tetragonal V₄W₃Os₅ [P4/mmm, no. 123] by DFT-r2SCAN -> unit cell volume (Z = 1) 170.0 Å³
tetragonal Y₂Cu₄Ga₃Ge [P4̄m2, no. 115] by DFT-r2SCAN -> unit-cell volume (Z = 1) 168.0 Å³
cubic SrSiN₂ [Fd3̄m, no. 227] by r2SCAN+rVV10 -> volume of the unit cell 463.4 Å³, number of atoms in the cell 32
Ca2Ni3Ga [R-3m] by DFT-r2SCAN -> conventional cell volume (hexagonal axes, Z = 3) 289.3 Å³, volume per atom 16.07 Å³
tetragonal LiTl₂TaS₄ [I4̄, no. 82] by DFT-PBE -> cell volume 450.4 Å³, number of atoms in the cell 16
orthorhombic Sr₅CaSnGeO₂ [Amm2, no. 38] by DFT-PBEsol -> cell volume 499.0 Å³, number of atoms in the cell 20, volume per atom 24.95 Å³
tetragonal Li₃MgCu₂GaSi [P4̄m2, no. 115] by DFT-r2SCAN -> unit cell volume (8 atoms) 106.4 Å³
Zr15MoO6N18 [R3] by DFT-r2SCAN -> conventional cell volume (hexagonal axes) 1555 Å³, number of formula units Z 3, volume per atom 12.96 Å³
ErCuAs2 [P4/nmm] by DFT-r2SCAN -> volume of the conventional unit cell (Z = 2) 145.8 Å³
pre-perovskite PbTiO₃ by PET-OMAD-S (machine-learned potential) -> unit cell volume (40 atoms) 582.6 Å³
triclinic Ag₂HgSnS₂Se₂ [P1, no. 1] by DFT-HSE06 -> unit cell volume 212.2 Å³, number of formula units Z 1, volume per atom 26.53 Å³
orthorhombic Mg₃Se₂S [Cmc2₁, no. 36] by DFT-r2SCAN -> unit cell volume (Z = 4) 600.7 Å³